When electrons in the conduction band of CaB5O7F3 in #36 is calculated with r2SCAN with spin–orbit coupling, the Seebeck coefficient at 900 K and a carrier concentration of 1e+18 cm⁻³ is -575 μV K⁻¹, the Seebeck coefficient at 900 K and a carrier concentration of 1e+19 cm⁻³ is -378 μV K⁻¹, the Seebeck coefficient at 900 K and a carrier concentration of 1e+20 cm⁻³ is -189 μV K⁻¹ and the Seebeck coefficient at 900 K and a carrier concentration of 1e+21 cm⁻³ is -39 μV K⁻¹.